GaNiSc$_4$ in No. 11 was studied in r²SCAN, where its conventional cell volume (Z = 2) equals 235.6 Å³.